MnS2 (R-3m) / r2SCAN+rVV10 / magnetic moment per formula unit: 0.00 μB